DFT results

With r2SCAN+DMFT at 600 K with a fixed double counting, we obtain for trigonal Fe3Co4Ge2 [#164] a sensitivity of the electrical resistivity to a factor-of-ten decrease in the assumed scattering rate of 6 %, a DMFT power factor in the paramagnetic state at 600 K of 0.9 μW/(cm K²) and an electronic thermal conductivity κe in the paramagnetic state at 600 K from DMFT of 10.2 W/(m K).